First-principles data

Crystal  Space group  Functional  Reuss bulk modulus at 300 K by HSE06 [GPa]
CuInSnSe4  Imma, no. 74  hybrid HSE06, Reuss's bound at 300 K  57.7